Simulation summary

## PdZrF6 in P-31c
r2SCAN results
phonon free energy at 50 K: 48 meV per atom
phonon free energy at 100 K: 45 meV per atom
phonon free energy at 200 K: 31 meV per atom
phonon free energy at 298 K: 7 meV per atom
phonon free energy at 600 K: -104 meV per atom
phonon free energy at 1000 K: -309 meV per atom

## ScNi₄Al₃ in R-3m, (01-15) face, without spin polarization
r2SCAN results
work function φ: 4.17 eV

## TaZn₂Ga in P4/mmm
r2SCAN results
V/N: 14.8 Å³/atom

## Mg6RhIr in Pmm2
r2SCAN results
mean atoms-in-molecules (AIM) charge on Mg: 1.48 e
mean atoms-in-molecules (AIM) charge on Rh: -4.19 e
mean atoms-in-molecules (AIM) charge on Ir: -4.68 e

## Cu₃FeSc₂Rh₂O₉ in P-6m2
r2SCAN+U results
energy gain ΔE of the spin-spiral (SS) state vs. the lowest collinear state: 17.5 meV per magnetic atom
twist rate of the spin spiral: 750 ° per nm
spin-spiral period: 5 Å
deviation from collinearity of the nearest mutually rotated spins in the spin spiral: 60 deg

## BiNiO₃ in R3
r2SCAN+U results
shear modulus: 60.4 GPa
E: 158 GPa
Poisson coefficient: 0.31
crystallographic density Dx: 8.52 g/cm^3
bulk modulus of elasticity: 133 GPa
universal anisotropic index: 0.19

## Au(SeO3)Cl in P-1, S on O's site, site 2i at 0.09 0.0 0.68
DD-RSH-CAM results
(2+/+) charge transition level above the VBM: 0.49 eV
(2+/+) charge transition level below the CBM: 3.45 eV
(+/0) charge transition level above the VBM: 1.05 eV
(+/0) charge transition level below the CBM: 2.88 eV

## Heusler ScNi₂In
r2SCAN results
calculated bandgap energy: 0.00 eV

## BN in F-43m, C on N's site next to a vacancy of B
HSE06 results
remark: C_N–v_B(+1) can rearrange into a lower defect; C_N–v_B can rearrange into a lower defect
E_bind for (C_N–V_B) (q = +1) formed from C_N (q = +1) + V_B (q = 0) (positive if bound): 1.97 eV

## bcc W(111) contact to hexagonal BN(0001)
r2SCAN+rVV10 with HSE06 band edges results
remark: this method failed a lab check: a barrier's change between two metals on one substrate
φBn: 2.23 eV
φBp: 3.29 eV

## Ba3P4O13 in P-1
r2SCAN results
nearest-neighbour P–O distance: 1.49 Å
nearest-neighbour Ba–O distance: 2.67 Å

## MgZr₂Au₃ in P4/mmm
mBEEF results
E_form: -0.69 eV atom⁻¹